First-principles data

When Ba₁₂In₃O₄ (space group Im-3) is calculated with r2SCAN+rVV10, the volume of the conventional unit cell (Z = 2) is 1317 Å³.

We ran GGA-PBEsol on Ag₃CdIn₄La₄Mg₄ (space group P-43m) and found that its cell volume is 389.1 Å³ and its number of formula units Z is 1.

We ran HISS on Ba2SnBi5 (space group I4mm) and found that its volume of the conventional unit cell (Z = 2) is 545.9 Å³.

We ran r²SCAN on BRu₂V (space group P-1) and found that its cell volume (16 atoms) is 182.9 Å³.

When ordered Hf₂NiAs₀.₂₅P₀.₇₅ (space group Cm) is calculated with MACE-MPA-0 (machine-learned potential), the volume of the unit cell is 524.2 Å³ and the number of atoms in the cell is 32.

We ran GGA-PBE on AuCoAs2 (space group P-3m1) and found that its cell volume V is 68.68 Å³ and its number of formula units Z is 1.

When Sr2PtAs2 (space group C2/m) is calculated with r2SCAN+rVV10, the volume of the conventional unit cell is 509.4 Å³, the number of formula units Z is 4 and the volume per atom is 25.47 Å³.

When Fe₂GaSi (space group P4/mmm) is calculated with r²SCAN, the unit-cell volume is 43.54 Å³ and the number of atoms in the cell is 4.

When Cs₄IP (space group R-3m) is calculated with r²SCAN, the conventional cell volume (hexagonal axes, 18 atoms) is 1025 Å³.

We ran GGA-PBEsol on TiCu3 (space group Pmmn) and found that its volume of the conventional unit cell is 99.62 Å³ and its number of atoms in the cell is 8.

We ran SCAN+rVV10 on AlIrZr (space group P6₃/mmc) and found that its unit cell volume is 101.9 Å³ and its number of formula units Z is 2.

When GaNb₈ (space group Fmmm) is calculated with SevenNet-l3i5 (machine-learned potential), the unit cell volume (36 atoms) is 652.9 Å³ and the volume per atom is 18.14 Å³.

When Cr₃Hf₃N₈Nb₂ (space group Pm) is calculated with MACE-MPA-0 (machine-learned potential), the unit cell volume (Z = 1) is 165.7 Å³.

We ran r2SCAN+rVV10 on Er₂Te₆Tl₃Tm (space group C2/m) and found that its unit cell volume is 801.1 Å³, its number of atoms in the cell is 24 and its volume per atom is 33.38 Å³.

When Ag₂AlCu (space group I4/mmm) is calculated with HSE (remark: doubtful: it relaxed to a cell whose proportions differ from the given one's by over 8%), the cell volume V (Z = 2) is 123.7 Å³ and the volume per atom is 15.46 Å³.

We ran r²SCAN on S₂SnTa (space group R-3m) and found that its cell volume V (hexagonal axes) is 256.1 Å³ and its number of atoms in the cell is 12.

We ran GGA-PBEsol on C16 RhZr₂ and found that its cell volume is 230.3 Å³ and its number of atoms in the cell is 12.

We ran BEEF-vdW on S₃SeTe₄Zr₄ (space group P3m1) and found that its unit cell volume is 355.4 Å³ and its number of formula units Z is 1.

We ran r2SCAN+D4 on 1T-iridium ditelluride and found that its cell volume V (3 atoms) is 73.23 Å³ and its volume per atom is 24.41 Å³.

When 1T''-niobium(IV) telluride is calculated with vdW-DF-cx, the unit cell volume (18 atoms) is 459.5 Å³.

When zinc-blende copper monochloride is calculated with MS2, the unit cell volume (8 atoms) is 155.3 Å³.

We ran r²SCAN on Al₂Ti₅W (space group P-4m2) and found that its conventional cell volume (8 atoms) is 130.5 Å³ and its volume per atom is 16.31 Å³.

When ordered Hf₀.₅Ti₀.₅O₂ (space group I-4m2) is calculated with PET-OMat-S (machine-learned potential), the unit-cell volume is 155.2 Å³ and the number of atoms in the cell is 12.

We ran r2SCAN+U on Li4Cr3Ti5O16 (space group Cm) and found that its volume of the conventional unit cell is 559.4 Å³ and its number of atoms in the cell is 56.

When KNaNbO₅Sm (space group P4/nmm) is calculated with MACE-MPA-0 (machine-learned potential), the unit cell volume is 280.1 Å³ and the number of formula units Z is 2.

We ran DFT-LDA on CaCuNiSi₂ (space group I-4m2) and found that its volume of the conventional unit cell is 149.2 Å³ and its number of formula units Z is 2.

When ZrTi4TaN8 (space group Amm2) is calculated with r²SCAN, the conventional cell volume is 284.8 Å³ and the number of formula units Z is 2.

When Ca2Cu2O5 (space group C2/c) is calculated with r²SCAN, the unit cell volume is 472.3 Å³ and the number of atoms in the cell is 36.

When wurtzite lithium chloride is calculated with PET-MAD-S 1.6 (machine-learned potential), the cell volume is 82.00 Å³ and the number of atoms in the cell is 4.

We ran HSE on MgLa2ZrO6 (space group R-3) and found that its conventional cell volume (hexagonal axes, Z = 3) is 392.9 Å³ and its volume per atom is 13.10 Å³.

We ran HSE on Heusler AlHfNi₂ and found that its unit cell volume (Z = 4) is 221.9 Å³.

We ran GGA-PBEsol on CoCN2 (space group P63/mmc) and found that its cell volume V (Z = 2) is 68.44 Å³ and its volume per atom is 8.555 Å³.